First-principles data

formula & symmetry & case & method & calculated energy gap [eV] \\
\hline
MoWGe4 & Cmmm & at 8 GPa & TM & 0.00 \\